Computed values

FeF2 (101) (P42/mnm)/TiO2 (100) (P42/mnm) interface by r²SCAN+rVV10 with HSE06 band edges → VBO (film − the substrate) 1.28 eV, CBO (film − the substrate) 1.62 eV
MgCl2 (0001) (P-3m1)/SrSiO3 (10-1) (C2/c) interface by r²SCAN+rVV10 with HSE06 band edges → VBO (film − the substrate) 0.621 eV, CBO (film − the substrate) 1.17 eV
Ba2PbO4 (112) (I4/mmm)/ZrO2 (111) (Fm-3m) interface, lattice match 2 by r²SCAN+rVV10 with HSE06 band edges → VBO (film − the substrate) 0.535 eV, CBO (film − the substrate) -2.05 eV
BiS2 (10-1) (C2/m)/BaSnO3 (100) (Pm-3m) interface by r²SCAN+rVV10 with HSE06 band edges → VBO (film − the substrate) 1.86 eV, CBO (film − the substrate) 0.697 eV
GeTe (111) (Fm-3m)/SrMg2Sb2 (0001) (P-3m1) interface by r²SCAN+rVV10 with HSE06 band edges → VBO (film − the substrate) 0.27 eV, CBO (film − the substrate) -0.74 eV
AlInAs2 (001) (P-4m2) [zincblende (100)]/Ga2O3 (100) (C2/m) interface by r²SCAN+rVV10 with HSE06 band edges → VBO (film − the substrate) 3.27 eV, CBO (film − the substrate) 0.50 eV
MoSe2 (0001) (P63/mmc)/PbO (100) (Pbcm) interface by r²SCAN+rVV10 with HSE06 band edges → VBO (film − the substrate) 0.47 eV, CBO (film − the substrate) -1.03 eV
CdSnP2 (110) (I-42d)/CdGeAs2 (110) (I-42d) interface by r²SCAN+rVV10 with HSE06 band edges (remark: not checked against measurements) → VBO (film − the substrate) -0.41 eV, CBO (film − the substrate) 0.34 eV
Cu2CdGeTe4 (110) (I-42m)/TiS3 (001) (P21/m) interface by r²SCAN+rVV10 with HSE06 band edges → VBO (film − the substrate) 0.51 eV, CBO (film − the substrate) -0.05 eV
ZnSnAs2 (100) (I-42d)/CdGeAs2 (100) (I-42d) interface, lattice match 3 by r²SCAN+rVV10 with dielectric-dependent hybrid r²SCAN band edges (remark: not checked against measurements) → VBO (film − the substrate) 0.06 eV, CBO (film − the substrate) 0.23 eV
GeO2 (100) (P42/mnm)/Si (100) (Fd-3m) interface by r²SCAN+rVV10 with HSE06 band edges → VBO (film − the substrate) -3.23 eV, CBO (film − the substrate) -0.60 eV
TiS3 (001) (P21/m)/HfO2 (001) (Pbca) interface by r²SCAN+rVV10 with HSE06 band edges → VBO (film − the substrate) 3.00 eV, CBO (film − the substrate) -1.92 eV
InGaAs2 (100) (P-4m2) [zincblende (110)]/CdSnAs2 (110) (I-42d) interface by r²SCAN+rVV10 with dielectric-dependent hybrid r²SCAN band edges (remark: not checked against measurements) → VBO (film − the substrate) -0.02 eV, CBO (film − the substrate) 0.38 eV
KAs (001) (P212121)/Tl2PtCl6 (110) (Fm-3m) interface by r²SCAN+rVV10 with HSE06 band edges → VBO (film − the substrate) 2.19 eV, CBO (film − the substrate) 0.978 eV
In4Sn3O12 (001) (P-1)/RhF3 (0001) (R-3c) interface by r²SCAN+rVV10 with HSE06 band edges → VBO (film − the substrate) -0.862 eV, CBO (film − the substrate) -1.29 eV
CdS (0001)A (P63mc)/Na2Se (111) (Fm-3m) interface by r²SCAN+rVV10 with HSE06 band edges → VBO (film − the substrate) 0.28 eV, CBO (film − the substrate) -0.48 eV
Fm-3m SrO(100) on I-42d CuBS2(101) by r²SCAN+rVV10 with HSE06 band edges → VBO (film − the substrate) -1.02 eV, CBO (film − the substrate) 1.02 eV
CuAlS2 (110) (I-42d)/SrBi2O4 (100) (C2/m) interface by r²SCAN+rVV10 with HSE06 band edges → VBO (film − the substrate) 1.71 eV, CBO (film − the substrate) 1.32 eV
SiGe (110) (F-43m)/ZnS (110) (F-43m) interface by HSE06 hybrid DFT (remark: not checked against measurements) → VBO (film − the substrate) 2.24 eV
GaSb (100) (F-43m)/CdSnAs2 (100) (I-42d) interface, lattice match 3 by r²SCAN+rVV10 with HSE06 band edges (remark: not checked against measurements) → VBO (film − the substrate) 0.44 eV, CBO (film − the substrate) 0.87 eV
InAs (110) (F-43m)/AlInAs2 (112) (P-4m2) [zincblende (110)] interface, lattice match 2 by HSE06 hybrid DFT (remark: not checked against measurements) → VBO (film − the substrate) 0.20 eV, CBO (film − the substrate) -0.92 eV
Al2O3 (01-12) (R-3c)/TiO2 (100) (P42/mnm) interface by r²SCAN+rVV10 with HSE06 band edges → VBO (film − the substrate) -0.56 eV, CBO (film − the substrate) 4.26 eV
InGaP2 (100) (P-4m2) [zincblende (110)]/CdSiAs2 (110) (I-42d) interface by HSE06 hybrid DFT (remark: not checked against measurements) → VBO (film − the substrate) -0.21 eV, CBO (film − the substrate) 0.13 eV
ZnSnSb2 (100) (I-42d)/CaSe (100) (Fm-3m) interface by r²SCAN+rVV10 with HSE06 band edges → VBO (film − the substrate) 0.826 eV, CBO (film − the substrate) -1.66 eV
C2/c Nb2O5(111) on Ibam Ba2ZnSb2(010) by r²SCAN+rVV10 with HSE06 band edges → VBO (film − the substrate) -3.78 eV, CBO (film − the substrate) -0.29 eV
I-42m Cu2WS4(001) on I4mm BaSrTi2O6(110) [perovskite (100)] by r²SCAN+rVV10 with HSE06 band edges → VBO (film − the substrate) 0.15 eV, CBO (film − the substrate) -0.85 eV
AgAlS2 (101) (I-42d)/SrZrO3 (100) (Pm-3m) interface by r²SCAN+rVV10 with HSE06 band edges → VBO (film − the substrate) 1.35 eV, CBO (film − the substrate) -0.30 eV
Cmcm InBr(010) on Fm-3m BaO(100) by r²SCAN+rVV10 with HSE06 band edges → VBO (film − the substrate) 1.07 eV, CBO (film − the substrate) -0.855 eV
P3121 BiPO4(0001) on P63mc InN(0001)A by r²SCAN+rVV10 with HSE06 band edges → VBO (film − the substrate) -1.15 eV
ZrS2 (0001) (P-3m1)/AlAsO4 (0001) (P3121) interface by r²SCAN+rVV10 with HSE06 band edges → VBO (film − the substrate) 1.84 eV, CBO (film − the substrate) -2.72 eV
RbN3 (001) (I4/mcm)/InAs (100) (F-43m) interface by r²SCAN+rVV10 with HSE06 band edges → VBO (film − the substrate) -1.76 eV, CBO (film − the substrate) 3.51 eV
AgGaS2 (110) (I-42d)/MgGeP2 (110) (I-42d) interface by r²SCAN+rVV10 (remark: not checked against measurements) → VBO (film − the substrate) -0.22 eV, CBO (film − the substrate) -0.32 eV